Simulation summary

Within r2SCAN+rVV10, BeMn2N3 (I-4m2) is found to have a total magnetic moment of 0.00 μB/formula unit.
Within r2SCAN+rVV10, Hf2BCl2 (R-3m) is found to have a total magnetic moment of 0.00 μB/formula unit.
Within DFT (r2SCAN), triclinic Lu4Te5 (P-1, #2) is found to have a total magnetic moment of 0.00 μB/formula unit.
Within DFT (r2SCAN), monoclinic Mn5GeO8 (C2, #5) is found to have a total magnetic moment of 3.11 μB/formula unit.